Computed values

[r²SCAN+rVV10 shifted to the HSE06 gap] C24H19NO5S (P1, no. 1): RI at 589 nm (vibration direction 38° from b) = 1.68, refractive index at 589 nm for light polarized at 36° to a = 1.86, refractive index (589 nm, 36° from c) = 2.12
[DFT-r2SCAN] CsRb2LiF4 (Imm2, no. 44): crystal density = 3.971 g/cm3, mean nearest-neighbor separation = 2.307 Å, a-axis lattice constant = 3.889 Å, b-axis lattice constant = 6.396 Å, lattice constant c = 13.00 Å, mean distance d_avg of the 4 nearest atoms from the Li site = 1.982 Å
[DFT-r2SCAN] Nb2V3Si (R-3m, no. 166): volume-specific absorption cross-section σ_abs/V of a small sphere in H₂O (400–700 nm) = 12 μm²/μm³, volume-specific absorption cross-section σ_abs/V of a small sphere in H₂O (700–1350 nm) = 4.1 μm²/μm³
[DFT-r2SCAN] clinopyroxene ZnSiO3: single-axis r.m.s. amplitude of vibration of O at 0 K = 5.6 pm, single-axis r.m.s. amplitude of vibration of O at room temperature = 8.9 pm, single-axis r.m.s. amplitude of vibration of Si at 0 K = 4.1 pm, single-axis r.m.s. amplitude of vibration of Si at room temperature = 6.9 pm, single-axis r.m.s. amplitude of vibration of Zn at 0 K = 4.4 pm, single-axis r.m.s. amplitude of vibration of Zn at room temperature = 9.0 pm
[r²SCAN+U shifted to the HSE06 gap] CaZnVF6 (P-31c, no. 163): refractive index perpendicular to the c axis at 589 nm = 1.50, refractive index at 589 nm for light polarized along c = 1.49
[DFT-r2SCAN] Mg5PdIn2Ga2 (P4/mbm): reflectance trough wavelength = 420 nm, reflectance at the dip = 71 %
[r²SCAN+rVV10 with HSE06 band edges] Fd-3m MgRh2O4(110) on P42/nmc HfO2(100): valence-band offset (film minus the substrate) = 1.80 eV, conduction-band offset (film minus the substrate) = -1.38 eV
[r²SCAN+U+rVV10] C4H8CoO7 (P-1, no. 2): calculated E_gap = 2.70 eV
[MGGAC] ordered CdS0.8Se0.2 (I4/m, no. 87) (remark: doubtful): CBM effective mass = 0.25 m0
[DFT-HSE06] Al4InP2Sb3 (Imm2): calculated lowest direct band-gap energy E_dir = 1.398 eV
[r²SCAN+SOC] TlCuF2 (P2_1/m, no. 11): spin splitting of the valence band = 0.00 meV, spin-splitting parameter α of the valence band = 0.00 eV Å, SOC-induced conduction-band spin splitting = 0.00 meV, spin-splitting strength α in the conduction band = 0.00 eV Å
[DFT-r2SCAN] rock-salt TiC, species: Zn: energy given off on taking up solid Zn = 0.00 eV per Zn atom, weight gain in the first step of zinc uptake = 0.0 %
[DFT-HSE06] Ba4NpHf3O12 (Im-3m, no. 229): calculated E_gap = 3.62 eV
[DFT-r2SCAN] non-crystalline Fe57Co30Ta13 (remark: a learned potential made the glass): mass per unit volume = 9.732 g/cm3, average coordination number Z = 12.705, average distance between bonded atoms = 2.617 Å, formation energy E_f = 0.084 eV/atom
[DFT (LDA)] BeAg2PbS4 (I-4, no. 82) (remark: doubtful: the gap is so narrow that the bands may be crossed or inverted): calculated lowest direct band-gap energy E_dir = 0.098 eV
[r²SCAN+rVV10 with HSE06 band edges] AgCd2InSe4 (I-42m, no. 121), antisite silver on the cadmium sublattice (Ag_Cd): number of unpaired electrons in the 0 charge state = 1, number of unpaired electrons in the -1 charge state = 0.00